First-principles data

crystal  space group  functional  remark  result
monoclinic silver metatitanate  C2/m, monoclinic  r2SCAN+rVV10  -  unit-cell volume (24 atoms) 313.7 Å³; volume per atom 13.07 Å³
monoclinic K2Tl3InI6  C2, monoclinic  r2SCAN+SOC  -  cell volume 1049 Å³; number of atoms in the cell 24
monoclinic Au2In  C2/m, monoclinic  r²SCAN  -  unit-cell volume 233.7 Å³; number of formula units Z 4; volume per atom 19.48 Å³
tetragonal Al4PAs2Sb  I-42m, tetragonal  r²SCAN  -  unit cell volume 379.5 Å³; number of atoms in the cell 16
monoclinic La2InGaO6  C2/m, monoclinic  r²SCAN  -  conventional cell volume 259.4 Å³; number of formula units Z 2
monoclinic Sr2CoSbO6  C2/m, monoclinic  r2SCAN+U  -  unit cell volume (Z = 2) 247.6 Å³
tetragonal MgCd4Se2Te3  I-4m2, tetragonal  MACE-MPA-0 (machine-learned potential)  -  conventional cell volume 666.1 Å³; number of formula units Z 2
trigonal Sr3Zr2PbO9  P-3m1, trigonal  MACE-MPA-0 (machine-learned potential)  -  unit-cell volume 226.0 Å³; number of atoms in the cell 15; volume per atom 15.06 Å³
alpha-Fe2O3  R-3c  r²SCAN  -  unit cell volume (hexagonal axes) 298.8 Å³; number of atoms in the cell 30; volume per atom 9.960 Å³
Ga5P4Sb  R3m  GFN1-xTB (tight binding)  -  cell volume V (hexagonal axes) 710.7 Å³; number of formula units Z 3; volume per atom 23.69 Å³
tetragonal MgCu2TiTe4  I-4, tetragonal  r²SCAN  -  unit-cell volume (Z = 2) 459.5 Å³; volume per atom 28.72 Å³
rhombohedral bismuth scandium oxide  R3m, rhombohedral  PBEsol  -  unit cell volume (hexagonal axes) 217.8 Å³; number of atoms in the cell 15
cubic Fr2AgBiBr6  Fm-3m, cubic  PET-MAD-S 1.6 (machine-learned potential)  -  conventional cell volume 1452 Å³; number of formula units Z 4
orthorhombic PtNiGe2  Pmn21, orthorhombic  PBEsol  -  unit cell volume 118.2 Å³; number of formula units Z 2; volume per atom 14.77 Å³
triclinic Co3Fe2F15  P-1, triclinic  r2SCAN+U  -  unit cell volume (Z = 1) 276.0 Å³; volume per atom 13.80 Å³
BaAl2Si2O8  P-3  r²SCAN  -  conventional cell volume (13 atoms) 190.1 Å³
tetragonal Dy5SnSe4  I4/m, tetragonal  r2SCAN+rVV10  -  unit-cell volume (20 atoms) 491.6 Å³; volume per atom 24.58 Å³
rhombohedral ordered In0.25Al0.75As  R3m, rhombohedral  r²SCAN  -  cell volume V (hexagonal axes) 580.8 Å³; number of atoms in the cell 24; volume per atom 24.20 Å³
cubic ScHfIrCu  F-43m, cubic  HSE06  -  unit cell volume (16 atoms) 273.1 Å³
orthorhombic WCoFe6  Fmmm, orthorhombic  LDA  doubtful  unit cell volume (Z = 4) 331.6 Å³
cubic KZnCl3  Pm-3m, cubic  SCAN+rVV10  -  unit-cell volume 114.4 Å³; number of formula units Z 1
tetragonal MgZnAl  I4mm, tetragonal  PET-MAD-S 1.6 (machine-learned potential)  -  volume of the conventional unit cell (6 atoms) 102.7 Å³
hexagonal NbCuAg  P63/mmc, hexagonal  r²SCAN  -  cell volume 91.86 Å³; number of formula units Z 2; volume per atom 15.31 Å³
tetragonal germanium oxide  I41/amd, tetragonal  PBEsol  -  unit cell volume (Z = 4) 125.8 Å³
rhombohedral Zn2SnSiO6  R3, rhombohedral  MACE-MPA-0 (machine-learned potential)  -  unit-cell volume (hexagonal axes) 319.2 Å³; number of atoms in the cell 30; volume per atom 10.64 Å³
trigonal cesium scandium double molybdate  P-3m1, trigonal  r²SCAN  -  volume of the unit cell (Z = 1) 238.4 Å³; volume per atom 19.87 Å³
tetragonal CuGa3P2Te2  P-4m2, tetragonal  HSE06  -  unit cell volume (8 atoms) 189.6 Å³
monoclinic Ag2HgSiS2Te2  C2, monoclinic  PBEsol  -  conventional cell volume 408.8 Å³; number of atoms in the cell 16
orthorhombic InGa3N2As2  Cmm2, orthorhombic  PET-OMAD-S (machine-learned potential)  -  volume of the conventional unit cell 280.6 Å³; number of formula units Z 2
tetragonal CaAl6  P42/mnm, tetragonal  PBEsol  -  unit cell volume 269.4 Å³; number of atoms in the cell 14
orthorhombic CaZn2GaAl  Imm2, orthorhombic  r²SCAN  -  cell volume (10 atoms) 188.4 Å³; volume per atom 18.84 Å³
Pt2P  P4/nmm  SevenNet-l3i5 (machine-learned potential)  doubtful: it relaxed to a cell whose proportions differ from the given one's by over 8%  cell volume V (Z = 2) 96.73 Å³